Within DFT-PBE, ZrRbCsI$_6$ (F$\bar{4}$3m, #216) is found to have a conventional cell volume of 1696 Å³, a number of formula units Z of 4 and a volume per atom of 47.12 Å³.

BaSr2F6 (Immm) was studied in PBE0, where its cell volume equals 314.8 Å³ and its number of atoms in the cell equals 18.